First-principles data

Pnma Pt2Ge3(100) on P42/nmc ZrO2(101) | r2SCAN+rVV10 with HSE06 band edges (remark: this method failed a lab check: a barrier's change between two metals on one substrate) | φ_Bn 1.86 eV | φ_Bp 3.83 eV
YGa on top of c-BN(110) | r2SCAN with HSE06 band edges (remark: this method failed its lab check) | φ_Bn 2.34 eV | φ_Bp 3.44 eV
Al(111) on YF3(010) (β-YF3 structure) | r2SCAN+rVV10 with HSE06 band edges | φ_Bn 2.96 eV
Ni2In3 on AlGaN2(0001) | r2SCAN with HSE06 band edges (remark: this method failed its lab check) | φ_Bn 1.67 eV | φ_Bp 2.51 eV
P2₁/c MoO₂(100) contact to Pbam PbZrO₃(011) | r2SCAN+rVV10 with HSE06 band edges (remark: this method failed a lab check: a barrier's change between two metals on one substrate) | φ_Bn 1.23 eV | φ_Bp 2.30 eV
Cmcm BaPd(010) contact to F-43m CdTe(110) | r2SCAN+rVV10 with HSE06 band edges (remark: this method failed a lab check: a barrier's change between two metals on one substrate) | φ_Bn 0.231 eV | φ_Bp 1.06 eV
RhIn on CdTe(110) | r2SCAN with HSE06 band edges (remark: this method failed its lab check) | φ_Bn 0.02 eV | φ_Bp 1.23 eV
P-6m2 WC(10-10) contact to Pbam Ca₂SnO₄(111) | r2SCAN+rVV10 with HSE06 band edges (remark: this method failed a lab check: a barrier's change between two metals on one substrate) | φ_Bn 1.30 eV | φ_Bp 3.17 eV
P4/mbm Nb3Si2(100) on Pbca PdS2(001) | r2SCAN+rVV10 with HSE06 band edges (remark: this method failed a lab check: a barrier's change between two metals on one substrate) | φ_Bn 0.50 eV | φ_Bp 0.41 eV
monolayer TiS3 on As(01-12) | r2SCAN+rVV10 with HSE06 band edges (remark: this method failed a lab check: a barrier's change between two contacts, against spectra) | φ_Bn 0.296 eV | φ_Bp 0.819 eV
HfSi on top of Si(111) | r2SCAN with HSE06 band edges | φ_Bn 0.187 eV | φ_Bp 0.932 eV [expt.: HfSi on Si: Schottky barrier for electrons = 0.53 eV (n-type Si)]
Cu₂As on top of SiGe(001) | r2SCAN with HSE06 band edges (remark: this method failed its lab check) | φ_Bn 0.39 eV | φ_Bp 0.65 eV
Fm-3m Al(100) contact to Fdd2 TiP₂S₆(100) | r2SCAN+rVV10 with HSE06 band edges (remark: this method failed a lab check: a barrier's change between two metals on one substrate) | φ_Bn 0.52 eV | φ_Bp 1.81 eV
V5Si3 on InGaP2(110) | r2SCAN with HSE06 band edges (remark: this method failed its lab check) | φ_Bn 0.73 eV | φ_Bp 1.00 eV
Ni(111) in contact with Bi₂O₃(010) (bismite structure) | r2SCAN+rVV10 with HSE06 band edges (remark: the interface didn't stay intact) | φ_Bn 1.08 eV
Pnma Ni₂Si(001) contact to R-3m YOF(0001), fit 2 | r2SCAN+rVV10 with HSE06 band edges (remark: this method failed a lab check: a barrier's change between two metals on one substrate) | φ_Bn 2.92 eV | φ_Bp 3.74 eV